{"formula": "BaSrMgZnN", "sg": "Pmm2", "case": "2 + 2 superlattice", "xc": "r2SCAN", "average distance between Sr and its 2 nearest neighbours [Å]": 2.727}